DFT results

LuPtTe [P4/nmm, No. 129] | r²SCAN+rVV10 | total magnetic moment: 0.00 μB per formula unit
BFN [Fm-3m, No. 225] | SCAN (remark: not the ground state) | net moment per formula unit: 5.0 μB
Sr2ON2 [I41/amd] | r²SCAN | magnetic moment: 0.00 μB/formula unit
Fe2Au6Cu [C2/m, No. 12] | mBEEF (remark: another spin order may be lower) | net magnetic moment: 6.73 μB/formula unit